Calculated properties

r²SCAN run on HZO in P-4m2, (101) face, outermost layer O, subsurface O and HfZr, from the bulk band edges finished: surface ionization energy = 7.53 eV
TASK run on trigonal Ba3S2Te in P-3m1 finished: computed band gap = 2.90 eV
r²SCAN run on tetragonal MgCrB4 in I-4m2 finished: colour CIELAB (L*) = 70, colour CIELAB (a*) = 1, colour CIELAB (b*) = 1, colour CIELAB (C*) = 2
r2SCAN+rVV10 run on Cs2S in I4/mcm, (211) surface finished: surface ionization energy = 2.30 eV
HISS run on orthorhombic PbGe in Pmma, with the lattice vectors of SnGe finished: computed band gap = 0.00 eV
r2SCAN+rVV10 run on monoclinic C7H9NO in Pc finished: electrons per atom (filled shells, C 2p) = 2.8, band centre from the valence band top (filled shells, C 2p) = -4.92 eV, electrons per atom (filled shells, H 1s) = 0.6, band centre from the valence band top (filled shells, H 1s) = -5.95 eV, electrons per atom (filled shells, O 2p) = 4.7, band centre from the valence band top (filled shells, O 2p) = -5.05 eV
r²SCAN run on monoclinic Li2EuGeSe2S2 in C2 finished: net moment = 0.00 μB per atom
r²SCAN run on HoAuSn in P63mc finished: permittivity at 633 nm (ε1) = 22, permittivity at 633 nm (ε2) = 29
r2SCAN+rVV10 and r2SCAN run on trigonal silver dicyanamide in P3121 finished: strongest infrared line = 2302 cm-1, strongest infrared line's intensity = 3543 km/mol, total infrared intensity = 4286 km/mol, highest polar longitudinal frequency = 2388 cm-1
r²SCAN run on tetragonal HfZrIr4Zn2 in P4/mmm finished: mean Bader basin volume (Hf) = 11.3 Å³, mean Bader basin volume (Zr) = 11.4 Å³, mean Bader basin volume (Ir) = 20.0 Å³, mean Bader basin volume (Zn) = 10.8 Å³
r2SCAN+U run on triclinic CsPb2MoF8 in P-1 finished: net moment = 0.00 μB per atom
r²SCAN run on hexagonal Zr3Pd2PtIn3 in P-62m finished: electrons per atom (filled shells, Zr 4d) = 2.9, band centre from the Fermi level (filled shells, Zr 4d) = -2.31 eV, electrons per atom (filled shells, Pd 4d) = 9.2, band centre from the Fermi level (filled shells, Pd 4d) = -3.83 eV, electrons per atom (filled shells, Pt 5d) = 8.9, band centre from the Fermi level (filled shells, Pt 5d) = -3.94 eV
r²SCAN run on trigonal BaPdIrO6 in P312 finished: bulk modulus = 98 GPa
r2SCAN+U+rVV10 run on trigonal Cs3KCr2Br9 in P-3m1 finished: electron mass (in the ab plane) = 0.94 m_e, electron mass (along c) = 1.5 m_e
HSE06+SOC run on monoclinic CuSi2P3 in Cc, negative charge carriers (e⁻) finished: Seebeck coefficient at 900 K (doping 1e+18 per cm³) = -567 μV/K, Seebeck coefficient at 900 K (doping 1e+19 per cm³) = -445 μV/K, Seebeck coefficient at 900 K (doping 1e+20 per cm³) = -257 μV/K, Seebeck coefficient at 900 K (doping 1e+21 per cm³) = -103 μV/K
r²SCAN run on cubic MoNi4Rh in F-43m finished: interband ε2 (3 eV) = 19, interband ε2 (5 eV) = 5.8
HSE06+SOC run on monoclinic Ir4Si5 in P21/m, free holes finished: Seebeck coefficient at 900 K (doping 1e+18 per cm³) = -3 μV/K, Seebeck coefficient at 900 K (doping 1e+19 per cm³) = -3 μV/K, Seebeck coefficient at 900 K (doping 1e+20 per cm³) = -3 μV/K, Seebeck coefficient at 900 K (doping 1e+21 per cm³) = -5 μV/K
r²SCAN run on tetragonal CuMg2GaSe4 in I-42m finished: field gradient Vzz (Se) = 18.6 ×10²¹ V/m², field gradient's asymmetry (Se) = 0.29
SevenNet-0 (machine-learned potential) run on monoclinic In8PAs7 in Pm, neutral phosphorus antisite on the arsenic site (site 2 of 7), 32-atom supercell, referenced to the pure elements finished: defect formation energy = 0.03 eV
MACE-MPA-0 (machine-learned potential) run on orthorhombic Ni2InSn2 in Pmmn (remark: without LO-TO splitting) finished: top optical phonon = 181 cm⁻¹
r²SCAN run on orthorhombic Zn3AlPS3 in Amm2 finished: net moment = 0.00 μB per atom
PBEsol run on BaPtO3 in P63/mmc finished: computed smallest direct gap = 1.975 eV
r2SCAN+rVV10 run on Ba4AsI2Cl in P2/m finished: energy of formation = -1.83 eV per atom
HSE06 run on rutile stannic oxide, fluorine–nitrogen defect pair (F_O–N_O) (remark: F_O–N_O(+5) may not be converged; the host may rearrange around F_O–N_O(+5); N_O(+4) may not be converged; the host may rearrange around N_O(+4)) finished: binding energy (positive if they attract) (F_O(+1) + N_O(+4) → F_O–N_O(+5)) = -0.99 eV
r²SCAN run on cubic Cs4CaU3O12 in Im-3m finished: mean Bader basin volume (Cs) = 28.5 Å³, mean Bader basin volume (Ca) = 12.9 Å³, mean Bader basin volume (U) = 14.3 Å³, mean Bader basin volume (O) = 14.5 Å³
RPBE run on tetragonal Zr5BN4 in I4/m finished: adsorption energy of H by RPBE = -0.20 eV
PET-OMat-S (machine-learned potential) run on Pb5C4Ge in I-4m2, -0.5% biaxial strain in the (001) plane (remark: without LO-TO splitting) finished: top optical phonon = 494 cm⁻¹
SevenNet-l3i5 (machine-learned potential) run on rhombohedral RbBrCl2 in R-3m finished: volume = 33.4 Å³ per atom
r2SCAN+rVV10 run on rhombohedral Na3Pu3SnSe8 in R-3m finished: net moment = 0.98 μB per atom
r2SCAN+rVV10 and r2SCAN run on cubic Al4Sb3As in P-43m finished: largest shear thickness coupling k2 = 0.2 %, largest clamped film e31f = 0.09 C/m², largest harvesting figure = 0.1 GPa
HSE06 run on anatase titania, strontium-for-titanium substitution (remark: further charges may be stable) finished: transition level above valence band (0/-2) = 1.63 eV, transition level below conduction band (0/-2) = 2.03 eV
r2SCAN+SOC run on tetragonal B2AsP in I-42d, negative charge carriers (e⁻) finished: Seebeck coefficient at 900 K (doping 1e+18 per cm³) = -662 μV/K, Seebeck coefficient at 900 K (doping 1e+19 per cm³) = -465 μV/K, Seebeck coefficient at 900 K (doping 1e+20 per cm³) = -273 μV/K, Seebeck coefficient at 900 K (doping 1e+21 per cm³) = -115 μV/K